Calculated properties

When Rb₂PbBr₃Cl in Immm, No. 71 is calculated with r²SCAN+rVV10 shifted to the HSE06 gap, the long-wavelength refractive index is 1.85, the high-frequency dielectric constant is 3.41, the index of refraction at 589 nm is 1.94, the long-wavelength birefringence is 0.094, the birefringence at 589 nm is 0.155 and the Abbe's number is 9.2.

When MgThSe₃ in Cmcm, No. 63 is calculated with r²SCAN shifted to the HSE06 gap, the long-wavelength refractive index is 2.77, the high-frequency dielectric constant is 7.65, the index of refraction at 589 nm is 3.04, the long-wavelength birefringence is 0.141, the birefringence at 589 nm is 0.187 and the direct absorption onset at α = 1 μm⁻¹ is 2.58 eV.

We ran r²SCAN+U shifted to the HSE06 gap on K2NaCo(NO2)6 in Fm-3 and found that its long-wavelength refractive index is 1.82, its high-frequency dielectric constant is 3.30, its index of refraction at 589 nm is 1.88, its Abbe's number is 18, its direct absorption onset at α = 1 μm⁻¹ is 4.47 eV and its theoretical offset of the absorption onset above the band gap is 0.11 eV. When K2NaCo(NO2)6 (Fm-3) is measured, the refractive index is 1.73.

We ran r²SCAN+rVV10 shifted to the HSE06 gap on TlPaBr6 in C2/m and found that its long-wavelength refractive index is 1.98, its high-frequency dielectric constant is 3.92, its index of refraction at 589 nm is 2.06, its long-wavelength birefringence is 0.078, its birefringence at 589 nm is 0.094 and its Abbe's number is 16.

When C₆H₂BrF₃ in Pc, No. 7 is calculated with r²SCAN+rVV10 shifted to the HSE06 gap, the long-wavelength refractive index is 1.74, the high-frequency dielectric constant is 3.03, the index of refraction at 589 nm is 1.78, the long-wavelength birefringence is 0.310, the birefringence at 589 nm is 0.341 and the Abbe's number is 26.

We ran r²SCAN+U shifted to the HSE06 gap on TaV₂MoO₆ in R3, No. 146 and found that its long-wavelength refractive index is 2.49, its high-frequency dielectric constant is 6.18, its index of refraction at 589 nm is 2.88, its long-wavelength birefringence is 0.057, its birefringence at 589 nm is 0.023 and its direct absorption onset at α = 1 μm⁻¹ is 2.23 eV.

When Li₂Sn₂S₃ in C2/m, No. 12 is calculated with r²SCAN shifted to the HSE06 gap, the long-wavelength refractive index is 2.97, the high-frequency dielectric constant is 8.80, the index of refraction at 589 nm is 3.58, the long-wavelength birefringence is 0.429, the birefringence at 589 nm is 0.869 and the direct absorption onset at α = 1 μm⁻¹ is 1.53 eV.

We ran r²SCAN shifted to the HSE06 gap on CsCdInF6 in Imma and found that its long-wavelength refractive index is 1.46, its high-frequency dielectric constant is 2.12, its index of refraction at 589 nm is 1.47, its long-wavelength birefringence is 0.006, its birefringence at 589 nm is 0.006 and its Abbe's number is 72.

We ran r²SCAN+rVV10 shifted to the HSE06 gap on HCFC-31 in P2₁, No. 4 and found that its long-wavelength refractive index is 1.55, its high-frequency dielectric constant is 2.40, its index of refraction at 589 nm is 1.56, its long-wavelength birefringence is 0.150, its birefringence at 589 nm is 0.157 and its Abbe's number is 65.

We ran r²SCAN shifted to the HSE06 gap on RbCoHfS₃ in P2₁/m, No. 11 and found that its long-wavelength refractive index is 2.60, its high-frequency dielectric constant is 6.77, its index of refraction at 589 nm is 2.64, its long-wavelength birefringence is 0.573, its birefringence at 589 nm is 0.622 and its direct absorption onset at α = 1 μm⁻¹ is 1.36 eV.

We ran r²SCAN shifted to the HSE06 gap on Cs₂Pt(CN)₄ in Imma, No. 74 and found that its long-wavelength refractive index is 1.67, its high-frequency dielectric constant is 2.80, its index of refraction at 589 nm is 1.71, its long-wavelength birefringence is 0.188, its birefringence at 589 nm is 0.189 and its Abbe's number is 27.

We ran r²SCAN shifted to the HSE06 gap on AgGa₅Se₄S₄ in P4̄2m, No. 111 and found that its long-wavelength refractive index is 2.48, its high-frequency dielectric constant is 6.15, its index of refraction at 589 nm is 2.69, its long-wavelength birefringence is 0.040, its birefringence at 589 nm is 0.045 and its direct absorption onset at α = 1 μm⁻¹ is 1.93 eV.

When SrPt(PO₄)₂ in C2/m, No. 12 is calculated with r²SCAN shifted to the HSE06 gap, the long-wavelength refractive index is 1.86, the high-frequency dielectric constant is 3.45, the index of refraction at 589 nm is 1.90, the long-wavelength birefringence is 0.080, the birefringence at 589 nm is 0.091 and the Abbe's number is 29.

We ran r²SCAN+U shifted to the HSE06 gap on CsNiGaF₆ in P312, No. 149 and found that its long-wavelength refractive index is 1.44, its high-frequency dielectric constant is 2.06, its index of refraction at 589 nm is 1.44, its long-wavelength birefringence is 0.008, its birefringence at 589 nm is 0.008 and its Abbe's number is 83.

We ran r²SCAN+rVV10 shifted to the HSE06 gap on RbK3Te2 in P-4m2 and found that its long-wavelength refractive index is 1.87, its high-frequency dielectric constant is 3.50, its index of refraction at 589 nm is 1.99, its long-wavelength birefringence is 0.001, its birefringence at 589 nm is 0.001 and its Abbe's number is 9.1.

When K₂MoBrCl₆ in P1, No. 1 is calculated with r²SCAN+U+rVV10 shifted to the HSE06 gap, the long-wavelength refractive index is 1.95, the high-frequency dielectric constant is 3.79, the index of refraction at 589 nm is 2.06, the long-wavelength birefringence is 0.330, the birefringence at 589 nm is 0.399 and the direct absorption onset at α = 1 μm⁻¹ is 1.42 eV.

We ran r²SCAN shifted to the HSE06 gap on Pa₂O₅H₂ in Cmmm, No. 65 and found that its long-wavelength refractive index is 1.97, its high-frequency dielectric constant is 3.88, its index of refraction at 589 nm is 2.02, its long-wavelength birefringence is 0.169, its birefringence at 589 nm is 0.181 and its Abbe's number is 30.

We ran r²SCAN+rVV10 shifted to the HSE06 gap on Cs₂AgNbSe₄ in Fddd, No. 70 and found that its long-wavelength refractive index is 2.25, its high-frequency dielectric constant is 5.08, its index of refraction at 589 nm is 2.44, its long-wavelength birefringence is 0.106, its birefringence at 589 nm is 0.135 and its Abbe's number is 6.9.

When BaNi(SO4)2 in C2/m is calculated with r²SCAN+U shifted to the HSE06 gap, the long-wavelength refractive index is 1.64, the high-frequency dielectric constant is 2.71, the index of refraction at 589 nm is 1.66, the long-wavelength birefringence is 0.035, the birefringence at 589 nm is 0.037 and the Abbe's number is 71.

We ran r²SCAN+rVV10 shifted to the HSE06 gap on phase II phosphorus pentachloride and found that its long-wavelength refractive index is 1.81, its high-frequency dielectric constant is 3.28, its index of refraction at 589 nm is 1.85, its long-wavelength birefringence is 0.018, its birefringence at 589 nm is 0.022 and its Abbe's number is 29. Experimentally, PCl5 (P4/n) has a refractive index of 1.708 (tetragonal, at 589 nm, greatest principal value).

We ran r²SCAN+rVV10 shifted to the HSE06 gap on Sn₂GeTe₃ in Pm, No. 6 and found that its long-wavelength refractive index is 6.13, its high-frequency dielectric constant is 37.5, its index of refraction at 589 nm is 4.71, its long-wavelength birefringence is 0.287, its birefringence at 589 nm is 0.756 and its direct absorption onset at α = 1 μm⁻¹ is 0.55 eV.

When Cs₃KCr₂Br₉ in P3̄m1, No. 164 is calculated with r²SCAN+U+rVV10 shifted to the HSE06 gap, the long-wavelength refractive index is 2.67, the high-frequency dielectric constant is 7.12, the index of refraction at 589 nm is 1.89, the long-wavelength birefringence is 1.442, the birefringence at 589 nm is 0.709 and the direct absorption onset at α = 1 μm⁻¹ is 0.47 eV.

When MgSn₂Se₄ in C2/m, No. 12 is calculated with r²SCAN+rVV10 shifted to the HSE06 gap, the long-wavelength refractive index is 3.74, the high-frequency dielectric constant is 14.0, the index of refraction at 589 nm is 3.45, the long-wavelength birefringence is 1.031, the birefringence at 589 nm is 0.951 and the direct absorption onset at α = 1 μm⁻¹ is 1.09 eV.

When MgMnO₃ ilmenite is calculated with r²SCAN+U shifted to the HSE06 gap, the long-wavelength refractive index is 2.23, the high-frequency dielectric constant is 4.98, the index of refraction at 589 nm is 2.33, the long-wavelength birefringence is 0.101, the birefringence at 589 nm is 0.118 and the Abbe's number is 16.